Calculated properties

Crystal & Symmetry & Functional & Remark & Magnetic moment per formula unit [μB] \\
\hline
Zn2BaSi2 & I4/mmm, tetragonal & r²SCAN+rVV10 & - & 0.00 \\
FeBi2LaO6 & R3, rhombohedral & HSE06 & another spin order may be lower & 5.0 \\